DFT results

Q: What does hybrid DFT (HSE06) give for Br6NaRb2Y in P21/c?
A: The calculated E_g (direct) is 5.76 eV, the calculated electronic band gap E_g with SOC included is 5.59 eV and the calculated E_g^dir (with SOC) is 5.59 eV.

Q: What does r2SCAN with HSE06 band edges give for F_{O} in GaInO3 II (Wyckoff position 4f (1/3, 2/3, 0.09), most favorable growth conditions for the defect)?
A: The formation energy ΔE_f with the Fermi level at the center of the bandgap is -1.33 eV.